Computed values

We ran B3LYP on HoVO4 (space group No. 141) and found that its unit cell volume is 321.8 Å³ and its number of formula units Z is 4.
We ran SevenNet-0 (machine-learned potential) on Ti4VGa5 (space group No. 123) and found that its volume of the conventional unit cell (10 atoms) is 153.4 Å³ and its volume per atom is 15.34 Å³.
We ran PET-OMat-S+D3(BJ) (machine-learned potential) on alpha-cristobalite GeO2 and found that its cell volume is 175.1 Å³, its number of atoms in the cell is 12 and its volume per atom is 14.59 Å³.
We ran PBEsol on Ag2LiSb (space group No. 194) and found that its volume of the unit cell (Z = 2) is 155.8 Å³.
We ran mBEEF on SrSiF6 (space group R-3) and found that its unit-cell volume (hexagonal axes) is 415.4 Å³ and its number of formula units Z is 3.
We ran r2SCAN on Sm2Fe2O3Se2 (space group No. 139) and found that its unit cell volume is 295.9 Å³, its number of atoms in the cell is 18 and its volume per atom is 16.44 Å³.
We ran LDA on HfSSe (space group No. 156) and found that its unit cell volume (3 atoms) is 66.13 Å³.
When Pb2MnO3 (space group No. 71) is calculated with PET-OMat-S (machine-learned potential) (remark: not the ground state), the unit cell volume (Z = 2) is 198.3 Å³.